Computed values

We ran r2SCAN+rVV10 on Ca2HgBr6 (space group C2/m) and found that its energy above hull is 17 meV/atom, its cohesive energy is 3.26 eV/atom, its density is 4.50 g/cm³ and its formation energy with spin-orbit coupling is -1.690 eV/atom. We ran r2SCAN+U on Sr3Cr2NbO9 (space group P-3m1) and found that its energy above hull is 17 meV/atom and its density is 5.63 g/cm³. In experiments on MoO2 (rutile-type), the density is 6.47 g/cm³. When MoO2 (space group Fm-3m) is calculated with r2SCAN+U, the energy above hull is 0.0 meV/atom and the density is 7.06 g/cm³. When Rb3OsBr2F6 (space group P-3m1) is calculated with r2SCAN meta-GGA, the energy above hull is 40 meV/atom, the cohesive energy is 3.76 eV/atom, the density is 4.14 g/cm³ and the formation energy with spin-orbit coupling is -2.233 eV/atom. We ran r2SCAN meta-GGA on Y8PtAg2 (space group C2/m) and found that its energy above hull is 55 meV/atom, its cohesive energy is 4.38 eV/atom, its density is 6.16 g/cm³ and its formation energy with spin-orbit coupling is -0.344 eV/atom. We ran r2SCAN+U on Rb2RaU2O7 (space group I4/mmm) and found that its energy above hull is 0.0 meV/atom and its density is 7.36 g/cm³. When RaAgF4 (space group I4/mcm) is calculated with r2SCAN meta-GGA, the energy above hull is 8 meV/atom, the cohesive energy is 4.01 eV/atom, the density is 6.00 g/cm³ and the formation energy with spin-orbit coupling is -2.706 eV/atom. When Rb3K2TlCl6 (space group C2/m) is calculated with r2SCAN+rVV10, the energy above hull is 11 meV/atom, the cohesive energy is 3.31 eV/atom, the density is 3.16 g/cm³ and the formation energy with spin-orbit coupling is -2.080 eV/atom. We ran r2SCAN+U on K3Mo(PO4)2 (space group P-3m1) and found that its energy above hull is 0.0 meV/atom and its density is 3.41 g/cm³. We ran r2SCAN+rVV10 on KLaPo2 (space group R-3m) and found that its energy above hull is 0.0 meV/atom, its cohesive energy is 3.99 eV/atom, its density is 6.08 g/cm³ and its formation energy with spin-orbit coupling is -1.387 eV/atom. We ran r2SCAN meta-GGA on CuSi2P3 (space group Cc) and found that its energy above hull is 0.0 meV/atom, its cohesive energy is 4.17 eV/atom and its density is 3.30 g/cm³. When Tl3SeAt (space group R-3m) is calculated with r2SCAN+rVV10, the energy above hull is 37 meV/atom, the density is 8.42 g/cm³ and the formation energy with spin-orbit coupling is -0.375 eV/atom. When ThOs4As12 (space group Im-3) is calculated with r2SCAN meta-GGA, the energy above hull is 0.0 meV/atom, the cohesive energy is 4.73 eV/atom, the density is 10.02 g/cm³ and the formation energy with spin-orbit coupling is -0.431 eV/atom. We ran r2SCAN meta-GGA on Na2Hg3S4 (space group Pbca) and found that its energy above hull is 0.0 meV/atom, its cohesive energy is 2.33 eV/atom, its density is 5.96 g/cm³ and its formation energy with spin-orbit coupling is -0.635 eV/atom. When Fe2AlO4 (space group I-4m2) is calculated with r2SCAN+U, the energy above hull is 63 meV/atom and the density is 4.72 g/cm³. We ran r2SCAN+rVV10 on RaSr4Cl10 (space group R-3m) and found that its energy above hull is 21 meV/atom, its cohesive energy is 4.42 eV/atom, its density is 3.51 g/cm³ and its formation energy with spin-orbit coupling is -2.919 eV/atom. We ran r2SCAN+U on Mn5Si4O14 (space group P-1) and found that its energy above hull is 60 meV/atom and its density is 3.48 g/cm³. When C7H5Cl2NO (space group P-1) is calculated with r2SCAN+rVV10, the energy above hull is 400 meV/atom, the cohesive energy is 4.82 eV/atom and the density is 1.73 g/cm³. In the lab, BaLu2S4 (Pnma) shows a density of 5.99 g/cm³ (CaFe2O4 type, X-ray density). We ran r2SCAN meta-GGA on BaLu2S4 (space group Pnma) and found that its energy above hull is 0.0 meV/atom, its cohesive energy is 5.65 eV/atom and its density is 5.93 g/cm³. We ran r2SCAN meta-GGA on HfH2Te (space group R3m) and found that its energy above hull is 0.0 meV/atom, its cohesive energy is 3.92 eV/atom, its density is 9.25 g/cm³ and its formation energy with spin-orbit coupling is -0.587 eV/atom. We ran r2SCAN meta-GGA on Ca2BiSbO6 (space group P21/m) and found that its energy above hull is 93 meV/atom, its cohesive energy is 4.79 eV/atom, its density is 6.13 g/cm³ and its formation energy with spin-orbit coupling is -2.129 eV/atom. We ran r2SCAN+rVV10 on Rb3Pb2Br3Cl4 (space group Imm2) and found that its energy above hull is 77 meV/atom, its cohesive energy is 3.20 eV/atom, its density is 3.93 g/cm³ and its formation energy with spin-orbit coupling is -1.623 eV/atom. When C7H11NO7 (space group P21) is calculated with r2SCAN+rVV10, the energy above hull is 159 meV/atom, the cohesive energy is 4.68 eV/atom and the density is 1.69 g/cm³. We ran r2SCAN+rVV10 on HgNp2Br6 (space group P-31m) and found that its energy above hull is 172 meV/atom, its cohesive energy is 3.73 eV/atom, its density is 5.34 g/cm³ and its formation energy with spin-orbit coupling is -1.500 eV/atom. We ran r2SCAN meta-GGA on FrNp2O6 (space group P-1) and found that its energy above hull is 0.0 meV/atom, its density is 7.47 g/cm³ and its formation energy with spin-orbit coupling is -3.071 eV/atom. When C11H11F3N2O4S (space group P-1) is calculated with r2SCAN+rVV10, the energy above hull is 292 meV/atom, the cohesive energy is 4.77 eV/atom and the density is 1.65 g/cm³. When CsMgH3 (space group R-3m) is calculated with r2SCAN meta-GGA, the energy above hull is 0.0 meV/atom, the cohesive energy is 2.21 eV/atom and the density is 3.20 g/cm³. We ran r2SCAN+rVV10 on TlAcCl (space group R-3m) and found that its energy above hull is 48 meV/atom, its cohesive energy is 4.07 eV/atom, its density is 8.34 g/cm³ and its formation energy with spin-orbit coupling is -1.597 eV/atom. We ran r2SCAN+U on K3Pu2O7 (space group Cmc21) and found that its energy above hull is 50 meV/atom and its density is 5.99 g/cm³. We ran r2SCAN+U+rVV10 on Ca3MnCl8 (space group R-3m) and found that its energy above hull is 34 meV/atom and its density is 2.42 g/cm³. We ran r2SCAN+rVV10 on C20H17NO2 (space group P1) and found that its energy above hull is 166 meV/atom, its cohesive energy is 5.22 eV/atom and its density is 1.42 g/cm³. When Sr3Mn2O6 (space group R-3c) is calculated with r2SCAN+U, the energy above hull is 4 meV/atom and the density is 5.33 g/cm³.